amorphous SiO₂/largely crystalline HfO₂ with an oxide layer whose cations are 75% Ac and 25% Gd
functional: r²SCAN with HSE06's opening
remark: a learned potential made the glass; 4f levels left out
calculated band gap Eg of the slab: 4.848 eV